VI2 (space group R-3m) / r²SCAN+U+rVV10 / Curie Weiss temperature 5.7 K; vs experimental value: VI2 (CdI2 type, P-3m1): Curie-Weiss temperature -143 K (from high-temperature susceptibility, magnetic susceptibility)
barium platinum antimonide BaPtSb (space group P-6m2) / PBEsol + SOC / highest phonon energy 23 meV
MgVO3 (space group Cmcm), +2.4% biaxial strain in the (100) plane / CAM-B3LYP / magnetic moment 0.20 μB per atom
Ga2GeS (space group I-42d) / PET-MAD-S 1.6 (machine-learned potential) / volume 22.1 Å³ per atom